DFT results

Calculations on cubic Co2WSi [Fm-3m] with AM05 (remark: another spin order may be lower) yield a magnetic moment of 0.74 μB per formula unit. Calculations on tetragonal cerium niobate with r2SCAN+U (remark: the magnetic order is undecided) yield a magnetic moment of 1.00 μB per formula unit. Calculations on SrInP [P4/nmm] with r2SCAN+rVV10 yield a magnetic moment of 0.00 μB per formula unit. With r2SCAN meta-GGA, we obtain for tetragonal TiZr2N4 [I-42d] a magnetic moment of 0.00 μB per formula unit. With r2SCAN+rVV10, we obtain for rhombohedral H7ONGe2Cl6 [R3] a magnetic moment of 0.00 μB per formula unit. With r2SCAN meta-GGA, we obtain for Li4SrIn4Ge4 [P-3m1] a magnetic moment of 0.00 μB per formula unit. With r2SCAN+D4, we obtain for monoclinic BiSbCl6 [P2_1] a magnetic moment of 0.00 μB per formula unit. Calculations on W3Cr3B4 [Amm2] with r2SCAN meta-GGA yield a magnetic moment of 0.00 μB per formula unit. With r2SCAN meta-GGA, we obtain for orthorhombic AuMg2 [Pnma] a magnetic moment of 0.00 μB per formula unit. With r2SCAN meta-GGA, we obtain for Cr4CH3 [R-3m] a magnetic moment of 0.00 μB per formula unit. Calculations on monoclinic V2K2Rb2O7 [C2/m] with r2SCAN meta-GGA yield a magnetic moment of 0.00 μB per formula unit. With RPBE, we obtain for cubic AlFeLa2O6 [Fm-3m] (remark: another spin order may be lower) a magnetic moment of 1.00 μB per formula unit.